formula & space group & case & observed & theory & remark & formation energy [eV per atom] \\
\hline
trigonal CaBr2 & P-31m, #162 & - & CaBr2 (Pnnm): formation enthalpy -682.8 kJ/mol & r2SCAN+rVV10 & - & -2.29 \\
tetragonal BaTl2Pb2 & I4/mmm, #139 & - & - & r²SCAN & - & -0.31 \\
hexagonal LiCa2P & P6_3/mmc, #194 & - & - & r2SCAN+rVV10 & - & -0.81 \\
cubic Tl2ScMoF6 & Fm-3m, #225 & - & - & r2SCAN+U & - & -2.60 \\
monoclinic Sb2O5 & C2/c, #15 & - & formation enthalpy -980.7 kJ/mol (298 K) & r²SCAN & - & -1.42 \\
MoSi2-type Hf2Cu & I4/mmm & - & - & GGA-PBE & doubtful: it includes the strain energy of another functional's geometry & -0.16 \\
rhombohedral NaNSiO & R3m, #160 & - & - & revPBE & - & -0.46 \\
LiSrSb & Pnma & - & - & optB86b-vdW & - & -1.02 \\
Th2Pd3Ge4 & Cmcm & - & - & r²SCAN & - & -0.80 \\
cubic Laves phase LaPt2 & - & - & - & r2SCAN+rVV10 & - & -1.15 \\
Mn6P2Se3 & R3m & - & - & r²SCAN & - & -0.74 \\
tetragonal In2AlNSb2 & I-4m2, #119 & - & - & SCAN & doubtful: it includes the strain energy of another functional's geometry & 0.10 \\
Co2NiGa3 & P-3m1 & - & - & GGA-PBE & - & -0.28 \\
KPdGe2 & R-3m & - & - & r2SCAN+rVV10 & - & -0.27 \\
monoclinic ZrGe2F6 & C2/m, #12 & - & - & r2SCAN+D4 & - & -2.72 \\
tetragonal Ti3W15In2 & P4/mmm, #123 & NM calculation & - & r²SCAN & - & -0.06 \\
L12 Pt3In & - & - & - & GGA-PBEsol & - & -0.37 \\
rhombohedral Yb3Pt4 & R-3, #148 & - & - & r²SCAN & - & -1.10 \\
tetragonal Ba2TiReO6 & P4/mmm, #123 & - & - & r²SCAN & - & -2.88 \\
La2Ni2I & Cmcm & - & - & r2SCAN+rVV10 & - & -0.78 \\
monoclinic CrP2 & C2/c, #15 & - & - & r²SCAN & - & -0.26 \\
monoclinic K2Si2O5 & Cc, #9 & - & K2Si2O5 (monoclinic, Cc): formation enthalpy -2508.7 kJ/mol, or -2.889 eV/atom (298 K) & r2SCAN+rVV10 & - & -2.77 \\
cubic ordered Ba0.875Sr0.125 & Fm-3m, #225 & - & - & r²SCAN & - & 0.03 \\
hexagonal Cs2Pt3AgTl4 & P6/mmm, #191 & - & - & r²SCAN & - & -0.19 \\